compound  space group  case  theory  remark  result
RuPt2Al4  R-3m  +1% uniaxial strain along [0001]  r2SCAN  -  average Poisson strain -0.263 %
alpha-GeTe  R3m  -  r²SCAN+rVV10  -  net magnetization 0.00 μ_B/atom
kiddcreekite Cu$_6$SnWS$_8$  -  free holes  r²SCAN with spin–orbit coupling  The undoped crystal's own electrons and holes change the coefficient by 10 μV/K or more up to 10¹⁸ per cm³ at 600 K and up to 10¹⁹ at 900 K, and the second set's often at heavier doping and lower temperature too. Those values hang on the gap, and on giving electrons and holes the same relaxation time. r2SCAN usually makes a gap too narrow. HSE06 gives these bands a gap of 1.60 eV  maximum PF/τ at room temperature 17 ×10¹⁰ W/(m K² s); maximum PF/τ at 600 K 45 ×10¹⁰ W/(m K² s); maximum PF/τ at 900 K 66 ×10¹⁰ W/(m K² s)
NbVTcRu  F$\bar{4}$3m  -  PBEsol  -  compression modulus 265 GPa
Pt$_3$Ag$_2$ (101) surface  I4/mmm  d$_{slab}$ = 8.3 Å  optB88-vdW  -  WF 5.16 eV
LaCu$_4$Si$_2$  Cmmm  -  r2SCAN  -  bare plasma frequency ω$_{pl}$ 5.67 eV; square root of the mean-square Fermi velocity 8.11 ×10⁵ m/s; bulk resistivity × electron mean free path 12.7 ×10⁻¹⁶ Ω m²; lowest Drude plasma frequency 5.25 eV; highest plasma frequency ω$_p$ in any direction 6.24 eV; ρλ along the most favorable axis 11.4 ×10⁻¹⁶ Ω m²
U4Tc7Si6  Im-3m  -  r2SCAN  -  U 6d contribution to N(E$_F$) in states per eV per U atom 0.23; U 5f contribution to N(E$_F$) in states per eV per U atom 1.15; Tc 4d contribution to N(E$_F$) in states per eV per Tc atom 0.21; Si 3p contribution to N(E$_F$) in states per eV per Si atom 0.13
La$_3$Cu$_2$Sn$_7$  Cmmm  -  r2SCAN  -  compression modulus 68 GPa
AlB2-type ZrB$_2$  -  conduction electrons  r²SCAN with spin–orbit coupling  The undoped crystal's own electrons and holes change the coefficient by 10 μV/K or more up to 10²¹ per cm³ at 300 K, up to 10²¹ at 600 K and up to 10²¹ at 900 K, and the second set's often at heavier doping and lower temperature too. Those values hang on the overlap, and on giving electrons and holes the same relaxation time. r2SCAN can close a real gap. HSE06 gives these bands no gap  thermoelectric power at room temperature and a carrier density of 1e+18 cm⁻³ -11 μV/K; thermoelectric power at room temperature and a carrier density of 1e+19 cm⁻³ -11 μV/K; thermoelectric power at room temperature and a carrier density of 1e+20 cm⁻³ -11 μV/K; thermoelectric power at room temperature and a carrier density of 1e+21 cm⁻³ -10 μV/K
PdSeO$_3$  P2$_1$/m  O self-interstitial (O$_{\mathrm{i}}$)  r²SCAN+rVV10 with HSE06 band edges  further charges may be stable  ZPL (e⁻ capture at q = -1) 1.09 eV; d$_{FC}$ (electron capture, initial charge state -1) 0.42 eV; average phonon energy for electron capture in charge state -1 60 meV; lower bound on the HR factor for electron capture at charge -1 6.9; classical nonradiative multiphonon (NMP) barrier for electron capture in charge state -1 0.27 eV; emission peak energy for radiative electron capture in charge state -1 0.67 eV
monolayer AlOCl stacked on monolayer GaS  -  -  r²SCAN+rVV10  -  interlayer binding energy 11.2 meV Å⁻²; interlayer distance d 3.35 angstrom; dipole-induced potential step at the interface -0.0770 eV
LiBiPd2O4  P4/nmm  -  r²SCAN shifted to the HSE06 gap  -  index of refraction at 589 nm for light polarized perpendicular to the c-axis 3.10; c-axis refractive index at 589 nm 2.81
Ba2SrIrO6  Fm-3m  -  r2SCAN  -  maximum spin moment within an atomic sphere 1.17 μB
LaMoO$_4$  C2/c  -  r²SCAN+U  -  electron occupation of the 2p subshell per oxygen atom 4.8; occupied O 2p band center relative to the valence band maximum -3.85 eV
Pnma SrTa2O6(100) on P-4m2 CdZnTe2(100) [zincblende (110)], fit 2  -  -  r²SCAN+rVV10  -  ideal work of separation 0.431 J/m²; minimum distance across the interface d$_{min}$ 2.20 angstrom; interfacial dipole shift -0.884 eV
TmOI  P4/nmm  Tm self-interstitial (Tm$_{\mathrm{i}}$)  DD-RSH-CAM  4f levels left out  acceptor ionization energy (1−/0) 4.26 eV; E$_c$ − ε(1−/0) 0.72 eV